Q: What does a photodiode's simulation (drift-diffusion, with HSE06's gap and AMSET on r2SCAN's bands) give for magnesium tin oxide (MgSn$_{2}$O$_{5}$) [P$\bar{1}$] (wavelength: 266, thickness: 1000, diameter: 30, bias: 2, gap: HSE06, bands: semilocal)?
A: The photodiode bandwidth is 17.74 GHz, the quantum efficiency at 266 nm is 100 %, the bandwidth-efficiency product is 17.71 GHz and the saturation current density is 2017.2 A/cm².